chalcopyrite LiGaSe2 was studied in DFT-LDA, where its cell volume V equals 357.9 Å³ and its number of formula units Z equals 4. Within r2SCAN meta-GGA, Ti4Pd5Zn [P4/mmm, tetragonal] is found to have a cell volume V of 151.4 Å³, a number of atoms in the cell of 10 and a volume per atom of 15.14 Å³.